Calculated properties

When ordered GaP0.25As0.75 (space group Pm) is calculated with r2SCAN, the avg. NN distance at the Ga site (4 neighbors) is 2.430 Å.